BSE on r²SCAN gives rhombohedral NF3 (R3c) a fluorine K-edge XANES linear dichroic signal of 2.97 Mb and a Bethe-Salpeter exciton binding energy Eb of the first F 1s absorption peak of 8.7 eV.